Computed values

## rhombohedral K$_{4}$BeAs$_{2}$ [R$\bar{3}$m, #166]
r²SCAN+SOC results
remark: The undoped crystal's own electrons and holes change the coefficient by 10 μV/K or more up to 10¹⁸ per cm³ at 900 K, and the second set's often at heavier doping and lower temperature too. Those values hang on the gap, and on giving electrons and holes the same relaxation time. r2SCAN usually makes a gap too narrow. HSE06 gives these bands a gap of 1.55 eV; The holes are so heavy that they may hop rather than move in bands, which the calculation assumes
ratio of a-axis electrical conductivity to relaxation time at 900 K without doping: 0.0042 ×10¹⁸ per Ω m s
conductivity-to-relaxation-time ratio (undoped, c direction, 900 K): 0.0039 ×10¹⁸ per Ω m s

## orthorhombic CdSiAsP [I2$_{1}$2$_{1}$2$_{1}$, #24]
r²SCAN+SOC results
ratio of a-axis electrical conductivity to relaxation time at 900 K without doping: 0.00067 ×10¹⁸ per Ω m s
intrinsic σ/τ along b at 900 K: 0.00069 ×10¹⁸ per Ω m s
conductivity-to-relaxation-time ratio (undoped, c direction, 900 K): 0.00062 ×10¹⁸ per Ω m s

## tetragonal SrAlGeF [P4/nmm, #129]
r²SCAN+SOC results
remark: The undoped crystal's own electrons and holes change the coefficient by 10 μV/K or more up to 10²⁰ per cm³ at 300 K, up to 10²⁰ at 600 K and up to 10²¹ at 900 K, and the second set's often at heavier doping and lower temperature too. Those values hang on the overlap, and on giving electrons and holes the same relaxation time. r2SCAN can close a real gap. HSE06 gives these bands no gap
ratio of a-axis electrical conductivity to relaxation time at 300 K without doping: 23 ×10¹⁸ per Ω m s
ratio of a-axis electrical conductivity to relaxation time at 600 K without doping: 31 ×10¹⁸ per Ω m s
ratio of a-axis electrical conductivity to relaxation time at 900 K without doping: 40 ×10¹⁸ per Ω m s

## RhSbSe [P213]
r²SCAN+SOC results
remark: The undoped crystal's own electrons and holes change the coefficient by 10 μV/K or more up to 10¹⁹ per cm³ at 900 K, and the second set's often at heavier doping and lower temperature too. Those values hang on the gap, and on giving electrons and holes the same relaxation time. r2SCAN usually makes a gap too narrow. HSE06 gives these bands a gap of 1.13 eV
intrinsic electrical conductivity divided by the relaxation time at 600 K: 0.0072 ×10¹⁸ per Ω m s
intrinsic electrical conductivity divided by the relaxation time at 900 K: 0.18 ×10¹⁸ per Ω m s

## monoclinic Ag$_{2}$Zn$_{2}$TeO$_{6}$ [C2/m, #12]
r²SCAN+SOC results
remark: The undoped crystal's own electrons and holes change the coefficient by 10 μV/K or more up to 10¹⁸ per cm³ at 900 K, and the second set's often at heavier doping and lower temperature too. Those values hang on the gap, and on giving electrons and holes the same relaxation time. r2SCAN usually makes a gap too narrow. HSE06 gives these bands a gap of 2.12 eV
intrinsic electrical conductivity divided by the relaxation time at 600 K: 0.00016 ×10¹⁸ per Ω m s
intrinsic electrical conductivity divided by the relaxation time at 900 K: 0.0097 ×10¹⁸ per Ω m s

## ilmenite-type CuVO$_{3}$ [R$\bar{3}$, #148]
r²SCAN+SOC results
remark: The undoped crystal's own electrons and holes change the coefficient by 10 μV/K or more up to 10¹⁹ per cm³ at 600 K and up to 10²⁰ at 900 K, and the second set's often at heavier doping and lower temperature too. Those values, of which some even have their sign reversed, hang on the gap, and on giving electrons and holes the same relaxation time. r2SCAN usually makes a gap too narrow. HSE06 gives these bands a gap of 1.43 eV
intrinsic electrical conductivity divided by the relaxation time at 600 K: 0.036 ×10¹⁸ per Ω m s
intrinsic electrical conductivity divided by the relaxation time at 900 K: 0.48 ×10¹⁸ per Ω m s

## kesterite-type Ag$_{2}$ZnGeSe$_{4}$
HSE06+SOC results
ratio of a-axis electrical conductivity to relaxation time at 900 K without doping: 0.0024 ×10¹⁸ per Ω m s
conductivity-to-relaxation-time ratio (undoped, c direction, 900 K): 0.0025 ×10¹⁸ per Ω m s

## tetragonal AlSb [P4$_{2}$/mnm, #136]
HSE06+SOC results
intrinsic electrical conductivity divided by the relaxation time at 600 K: 6.4e-05 ×10¹⁸ per Ω m s
intrinsic electrical conductivity divided by the relaxation time at 900 K: 0.0049 ×10¹⁸ per Ω m s

## monoclinic AgZnInTe$_{3}$ [Cm, #8]
r²SCAN+SOC results
remark: The undoped crystal's own electrons and holes change the coefficient by 10 μV/K or more up to 10¹⁸ per cm³ at 600 K and up to 10¹⁹ at 900 K, and the second set's often at heavier doping and lower temperature too. Those values hang on the gap, and on giving electrons and holes the same relaxation time. r2SCAN usually makes a gap too narrow. HSE06 gives these bands a gap of 0.87 eV
undoped electrical conductivity over relaxation time along the third principal axis at 300 K: 5.7e-05 ×10¹⁸ per Ω m s
undoped electrical conductivity over relaxation time along the third principal axis at 600 K: 0.019 ×10¹⁸ per Ω m s
undoped electrical conductivity over relaxation time along the third principal axis at 900 K: 0.16 ×10¹⁸ per Ω m s

## InTeS [P21/c]
HSE06+SOC results
undoped electrical conductivity over relaxation time along the third principal axis at 300 K: 0.00053 ×10¹⁸ per Ω m s
undoped electrical conductivity over relaxation time along the third principal axis at 600 K: 0.12 ×10¹⁸ per Ω m s
undoped electrical conductivity over relaxation time along the third principal axis at 900 K: 0.89 ×10¹⁸ per Ω m s

## tetragonal Cu$_{4}$SiP$_{8}$ [I4$_{1}$/a, #88]
HSE06+SOC results
ratio of a-axis electrical conductivity to relaxation time at 900 K without doping: 0.00011 ×10¹⁸ per Ω m s
conductivity-to-relaxation-time ratio (undoped, c direction, 900 K): 0.00011 ×10¹⁸ per Ω m s

## orthorhombic BaLaAuTe$_{2}$S [Cmcm, #63]
r²SCAN+SOC results
remark: The undoped crystal's own electrons and holes change the coefficient by 10 μV/K or more up to 10¹⁸ per cm³ at 900 K, and the second set's often at heavier doping and lower temperature too. Those values hang on the gap, and on giving electrons and holes the same relaxation time. r2SCAN usually makes a gap too narrow
ratio of a-axis electrical conductivity to relaxation time at 600 K without doping: 0.00028 ×10¹⁸ per Ω m s
ratio of a-axis electrical conductivity to relaxation time at 900 K without doping: 0.015 ×10¹⁸ per Ω m s
intrinsic σ/τ along b at 600 K: 0.00015 ×10¹⁸ per Ω m s
intrinsic σ/τ along b at 900 K: 0.0084 ×10¹⁸ per Ω m s
conductivity-to-relaxation-time ratio (undoped, c direction, 600 K): 9.4e-05 ×10¹⁸ per Ω m s
conductivity-to-relaxation-time ratio (undoped, c direction, 900 K): 0.0054 ×10¹⁸ per Ω m s